formula & space group & system & functional & result \\
\hline
FeCo5In4 & P4/mmm & - & r²SCAN & mean interband ε″ (800–2500 nm) 21 \\
rhombohedral Mn2Co4GaSi(0001) surface & R-3m & top layer half a layer of Ga, then Co & r²SCAN & γ_surf 2.67 J/m2 \\
tetragonal CoNi2Pt & P4/mmm & - & r²SCAN & volume per atom 12.0 Å³ per atom \\
tetragonal CaCuN & P4_2/mmc & - & r2SCAN with HSE06 band edges & p-type limit of E_F − E_V -0.69 eV; n-type pinning energy below the conduction band minimum -0.80 eV \\
rhombohedral yttrium orthoborate & R-3c & temperature: 300 & Boltzmann equation in r2SCAN & average lattice thermal conductivity at room temperature from the Boltzmann transport equation with r2SCAN 6.48 W/(m·K); lattice thermal conductivity along the least conductive direction at room temperature (BTE, r2SCAN) 6.46 W/(m·K); highest-to-lowest directional ratio of lattice thermal conductivity κ_l at room temperature obtained by solving the BTE with r2SCAN force constants 1.01; average phonon linewidth-to-frequency ratio at room temperature from the Boltzmann transport equation with r2SCAN 2.03 %; Wigner coherence term as a fraction of the total lattice thermal conductivity at room temperature (r2SCAN, Boltzmann transport) 5.17 % \\
Np3ZrP4 & Cmmm & - & r²SCAN & N(E_F) with SOC 0.51 per eV per atom \\
PtZn on 4H-SiC(000-1) & - & - & r²SCAN & energy per unit interface area 1.25 J/m2 \\
NaMgCuF6 & P312 & - & SevenNet-l3i5 (machine-learned potential) & volume per atom 12.8 Å³ per atom \\